Calculated properties

With r2SCAN, we obtain for TaNbGe (Pnma) an energy above the convex hull of 0.0 meV atom⁻¹, an atomisation energy per atom of 6.56 eV/atom, a DOS at the Fermi level of 0.34 per eV per atom, a bare linear specific-heat coefficient γ_b of 2.37 mJ/(mol K²), a volumetric mass density of 11.27 g/cc and a spin-orbit-corrected formation energy per atom of -0.475 eV/atom.